Simulation summary

U2O2IBr in P4mm, #99 by r2SCAN+rVV10 → electric field gradient V_zz at O -0.88 ×10²¹ V/m², asymmetry parameter of the electric field gradient at O 0.28, abs(C_Q) for O 0.544 MHz, highest-frequency O NQR line 0.161 MHz, electric field gradient V_zz at I -1.73 ×10²¹ V/m², asymmetry parameter of the electric field gradient at I 0.84
BaPd2Ga5 in Immm by r2SCAN → E_f -0.57 eV per atom
K2FeF5 in Pnma, #62 by r2SCAN+U → nearest-neighbour Fe–F distance 1.89 Å, nearest-neighbour K–F distance 2.61 Å
CuC6H8O4·2H2O in P-1 by r2SCAN+rVV10 and HSE06 → static ε_r 3.8